Computed values

r²SCAN predicts that Mn₃Os₂Si₃ (P6₃/mcm) has a largest atomic magnetic moment of 3.45 μ_B, a μ_0M of 0.00 T, an abs((N_↑ − N_↓)/(N_↑ + N_↓)) at E_F of 0.00 % and an energetic preference for ferromagnetism over the lowest-lying alternative ordering of -21 meV per magnetic atom.
r2SCAN+rVV10 predicts that BiRuO₅ (P1) has a largest atomic magnetic moment of 0.43 μ_B, a μ_0M of 0.00 T and an energetic preference for ferromagnetism over the lowest-lying alternative ordering of -4 meV per magnetic atom.
r²SCAN gives Rb3Cu2MgF9 (Cmcm) a largest atomic magnetic moment of 0.74 μ_B, a μ_0M of 0.00 T and an energetic preference for ferromagnetism over the lowest-lying alternative ordering of -32 meV per magnetic atom.
r²SCAN predicts that CoRuAlSi (P2₁) has a largest atomic magnetic moment of 0.85 μ_B, a μ_0M of 0.00 T, an abs((N_↑ − N_↓)/(N_↑ + N_↓)) at E_F of 0.00 % and an energetic preference for ferromagnetism over the lowest-lying alternative ordering of -13 meV per magnetic atom.